GaI2 (R3c) | r2SCAN+rVV10 shifted to the HSE06 gap | threshold energy for direct absorption of 1 per micrometer 3.11 eV | calculated excess of the optical onset over the energy gap 0.18 eV | threshold energy for direct absorption of 10 per micrometer 3.46 eV | direct-transition absorption coefficient α(589 nm) 0.00 per μm | η_max of an ideal 0.5 μm thick solar cell (direct transitions only) 3.2 %
C10H9N3O2S (P-1) | r2SCAN+rVV10 shifted to the HSE06 gap | threshold energy for direct absorption of 1 per micrometer 3.98 eV | calculated excess of the optical onset over the energy gap 0.10 eV | threshold energy for direct absorption of 10 per micrometer 4.36 eV | direct-transition absorption coefficient α(589 nm) 0.00 per μm | η_max of an ideal 0.5 μm thick solar cell (direct transitions only) 0.0 %
WCuRa2O6 (I4/mmm) | r2SCAN shifted to the HSE06 gap | threshold energy for direct absorption of 1 per micrometer 3.50 eV | calculated excess of the optical onset over the energy gap 0.11 eV | threshold energy for direct absorption of 10 per micrometer 3.54 eV | direct-transition absorption coefficient α(589 nm) 0.00 per μm | η_max of an ideal 0.5 μm thick solar cell (direct transitions only) 1.2 %
C28H24Cd2N6O12 (P-1) | r2SCAN+rVV10 shifted to the HSE06 gap | threshold energy for direct absorption of 1 per micrometer 3.74 eV | calculated excess of the optical onset over the energy gap 0.02 eV | threshold energy for direct absorption of 10 per micrometer 4.02 eV | direct-transition absorption coefficient α(589 nm) 0.00 per μm | η_max of an ideal 0.5 μm thick solar cell (direct transitions only) 0.4 %
Co4Y8Ba5O21 (I4/m) | r2SCAN+U shifted to the HSE06 gap | threshold energy for direct absorption of 1 per micrometer 3.76 eV | calculated excess of the optical onset over the energy gap 0.25 eV | threshold energy for direct absorption of 10 per micrometer 5.25 eV | direct-transition absorption coefficient α(589 nm) 0.00 per μm | η_max of an ideal 0.5 μm thick solar cell (direct transitions only) 0.4 %
LuBaGe4N7 (P6_3mc) | r2SCAN shifted to the HSE06 gap | threshold energy for direct absorption of 1 per micrometer 3.30 eV | calculated excess of the optical onset over the energy gap 0.32 eV | threshold energy for direct absorption of 10 per micrometer 4.92 eV | direct-transition absorption coefficient α(589 nm) 0.00 per μm | η_max of an ideal 0.5 μm thick solar cell (direct transitions only) 2.1 %
C18H14BrNO2S (P-1) | r2SCAN+rVV10 shifted to the HSE06 gap | threshold energy for direct absorption of 1 per micrometer 3.93 eV | calculated excess of the optical onset over the energy gap 0.02 eV | threshold energy for direct absorption of 10 per micrometer 3.96 eV | direct-transition absorption coefficient α(589 nm) 0.00 per μm | η_max of an ideal 0.5 μm thick solar cell (direct transitions only) 0.1 %
BiF5 (C2/c) | r2SCAN+rVV10 shifted to the HSE06 gap | threshold energy for direct absorption of 1 per micrometer 4.47 eV | calculated excess of the optical onset over the energy gap 0.27 eV | threshold energy for direct absorption of 10 per micrometer 4.78 eV | direct-transition absorption coefficient α(589 nm) 0.00 per μm | η_max of an ideal 0.5 μm thick solar cell (direct transitions only) 0.0 %
GdNaF4 (I4_1/amd) | r2SCAN shifted to the HSE06 gap | threshold energy for direct absorption of 1 per micrometer 9.22 eV | calculated excess of the optical onset over the energy gap 0.20 eV | threshold energy for direct absorption of 10 per micrometer 9.45 eV | direct-transition absorption coefficient α(589 nm) 0.00 per μm | η_max of an ideal 0.5 μm thick solar cell (direct transitions only) 0.0 %
CdTlK2F5 (Immm) | r2SCAN shifted to the HSE06 gap | threshold energy for direct absorption of 1 per micrometer 6.36 eV | calculated excess of the optical onset over the energy gap 0.35 eV | threshold energy for direct absorption of 10 per micrometer 6.51 eV | direct-transition absorption coefficient α(589 nm) 0.00 per μm | η_max of an ideal 0.5 μm thick solar cell (direct transitions only) 0.0 %
CsRb2KCl4 (P2/m) | r2SCAN+rVV10 shifted to the HSE06 gap | threshold energy for direct absorption of 1 per micrometer 6.29 eV | calculated excess of the optical onset over the energy gap 0.04 eV | threshold energy for direct absorption of 10 per micrometer 7.09 eV | direct-transition absorption coefficient α(589 nm) 0.00 per μm | η_max of an ideal 0.5 μm thick solar cell (direct transitions only) 0.0 %
NiRb3H5 (P4/mbm) | r2SCAN shifted to the HSE06 gap | threshold energy for direct absorption of 1 per micrometer 3.74 eV | calculated excess of the optical onset over the energy gap 0.06 eV | threshold energy for direct absorption of 10 per micrometer 3.80 eV | direct-transition absorption coefficient α(589 nm) 0.00 per μm | η_max of an ideal 0.5 μm thick solar cell (direct transitions only) 0.4 %
Nd2MgTiO6 (P21/c) | r2SCAN shifted to the HSE06 gap (remark: 4f levels left out) | threshold energy for direct absorption of 1 per micrometer 5.15 eV | calculated excess of the optical onset over the energy gap 0.11 eV | threshold energy for direct absorption of 10 per micrometer 5.30 eV | direct-transition absorption coefficient α(589 nm) 0.00 per μm | η_max of an ideal 0.5 μm thick solar cell (direct transitions only) 0.0 %
C8H20ClCrNO3 (C2) | r2SCAN+rVV10 shifted to the HSE06 gap | threshold energy for direct absorption of 1 per micrometer 4.65 eV | calculated excess of the optical onset over the energy gap 0.02 eV | threshold energy for direct absorption of 10 per micrometer 4.66 eV | direct-transition absorption coefficient α(589 nm) 0.00 per μm | η_max of an ideal 0.5 μm thick solar cell (direct transitions only) 0.0 %
beta-YF3-type GdF3 | r2SCAN shifted to the HSE06 gap | threshold energy for direct absorption of 1 per micrometer 9.76 eV | calculated excess of the optical onset over the energy gap 0.07 eV | threshold energy for direct absorption of 10 per micrometer 9.88 eV | direct-transition absorption coefficient α(589 nm) 0.00 per μm | η_max of an ideal 0.5 μm thick solar cell (direct transitions only) 0.0 %
AuCsH4 (C2/c) | r2SCAN shifted to the HSE06 gap | threshold energy for direct absorption of 1 per micrometer 5.05 eV | calculated excess of the optical onset over the energy gap 0.28 eV | threshold energy for direct absorption of 10 per micrometer 5.18 eV | direct-transition absorption coefficient α(589 nm) 0.00 per μm | η_max of an ideal 0.5 μm thick solar cell (direct transitions only) 0.0 %
MnCs2S2 (Ibam) | r2SCAN+rVV10 shifted to the HSE06 gap | threshold energy for direct absorption of 1 per micrometer 3.92 eV | calculated excess of the optical onset over the energy gap 0.39 eV | threshold energy for direct absorption of 10 per micrometer 3.98 eV | direct-transition absorption coefficient α(589 nm) 0.00 per μm | η_max of an ideal 0.5 μm thick solar cell (direct transitions only) 0.1 %
CoF3 (C2/m) | r2SCAN+U+rVV10 shifted to the HSE06 gap | threshold energy for direct absorption of 1 per micrometer 4.25 eV | calculated excess of the optical onset over the energy gap 0.05 eV | threshold energy for direct absorption of 10 per micrometer 4.43 eV | direct-transition absorption coefficient α(589 nm) 0.00 per μm | η_max of an ideal 0.5 μm thick solar cell (direct transitions only) 0.0 %
CuAsF7 (Imma) | r2SCAN shifted to the HSE06 gap | threshold energy for direct absorption of 1 per micrometer 5.76 eV | calculated excess of the optical onset over the energy gap 0.78 eV | threshold energy for direct absorption of 10 per micrometer 6.39 eV | direct-transition absorption coefficient α(589 nm) 0.00 per μm | η_max of an ideal 0.5 μm thick solar cell (direct transitions only) 0.0 %
NaAtO2F2 (Cmcm) | r2SCAN shifted to the HSE06 gap | threshold energy for direct absorption of 1 per micrometer 5.73 eV | calculated excess of the optical onset over the energy gap 0.60 eV | threshold energy for direct absorption of 10 per micrometer 5.86 eV | direct-transition absorption coefficient α(589 nm) 0.00 per μm | η_max of an ideal 0.5 μm thick solar cell (direct transitions only) 0.0 %
RbHB2P2O9 (P21/c) | r2SCAN shifted to the HSE06 gap | threshold energy for direct absorption of 1 per micrometer 8.86 eV | calculated excess of the optical onset over the energy gap 1.08 eV | threshold energy for direct absorption of 10 per micrometer 9.80 eV | direct-transition absorption coefficient α(589 nm) 0.00 per μm | η_max of an ideal 0.5 μm thick solar cell (direct transitions only) 0.0 %
AcCe2K3S6 (C2/m) | r2SCAN+rVV10 shifted to the HSE06 gap | threshold energy for direct absorption of 1 per micrometer 3.20 eV | calculated excess of the optical onset over the energy gap 0.03 eV | threshold energy for direct absorption of 10 per micrometer 5.43 eV | direct-transition absorption coefficient α(589 nm) 0.00 per μm | η_max of an ideal 0.5 μm thick solar cell (direct transitions only) 2.1 %
V2Ba2KF11 (C2/m) | r2SCAN+U shifted to the HSE06 gap | threshold energy for direct absorption of 1 per micrometer 6.32 eV | calculated excess of the optical onset over the energy gap 2.68 eV | threshold energy for direct absorption of 10 per micrometer 6.34 eV | direct-transition absorption coefficient α(589 nm) 0.00 per μm | η_max of an ideal 0.5 μm thick solar cell (direct transitions only) 0.0 %
Bi3SbO7 (P-1) | r2SCAN shifted to the HSE06 gap | threshold energy for direct absorption of 1 per micrometer 3.83 eV | calculated excess of the optical onset over the energy gap 0.31 eV | threshold energy for direct absorption of 10 per micrometer 4.27 eV | direct-transition absorption coefficient α(589 nm) 0.00 per μm | η_max of an ideal 0.5 μm thick solar cell (direct transitions only) 0.3 %